Calculated properties

Within DFT-PBEsol, Cd₃ZnS₂Te₂ (P3m1) (under 1.5 GPa pressure) is found to have a cell volume per atom of 27.0 Å³/atom.
Within OFR2, TiCoPtZn (I-4m2) is found to have a net magnetic moment μ of 0.00 μ_B/atom.